Calculated properties

Calculations on CsCl-type CoGa (under uniaxial strain of +1% in the [001] direction) with PBEsol yield a lowest optical phonon at the zone centre (negative if imaginary) of 241.5 cm⁻¹.